Calculated properties

| Crystal | Space group | Case | Theory | Remark | Result |
|---|---|---|---|---|---|
| monoclinic ZrO$_{2}$ | - | magnesium interstitial migration, q = +2 | hybrid DFT (HSE06) | - | migration barrier (in all three dimensions) 2.40 eV |
| zinc-blende ZnS | - | manganese interstitial migration, q = +2, unpaired electrons: 5 | hybrid DFT (HSE06) | this method missed its lab check | migration barrier (in all three dimensions) 0.86 eV |
| Bi$_{2}$CuO$_{4}$ | P4/ncc | oxygen interstitial migration, ion charge: -2, path: the easiest | HSE06 on a learned potential's paths | - | migration barrier 1.01 eV |
| SrTiO3 | - | O migration by the vacancy mechanism, tetragonal, charge +2 | hybrid DFT (HSE06) | not checked against measurements | migration barrier (one hop, over the shortest distance, 2.77 Å) 0.45 eV |